{"compound": "ferberite (FeWO4)", "space_group": "P2/c", "method": "vdW-DF-cx", "remark": "in its own antiferromagnetic order", "magnetic moment per atom [μB/atom]": 0.00}